Calculated properties

Q: What does r2SCAN give for La3RuPt2In3 in P-62m?
A: The volume of the conventional unit cell (Z = 1) is 214.3 Å³ and the volume per atom is 23.81 Å³.

Q: What does HSE06 give for K2PdCl4 in P4/mmm?
A: The volume of the unit cell is 212.5 Å³, the number of formula units Z is 1 and the volume per atom is 30.35 Å³.

Task: estimate the r2SCAN result for Pt3B in Cm.
Answer: unit cell volume (16 atoms) 217.4 Å³

Q: What does r2SCAN give for ordered Mg0.5Cd0.5Te in I-42d?
A: The unit cell volume (16 atoms) is 551.8 Å³ and the volume per atom is 34.49 Å³.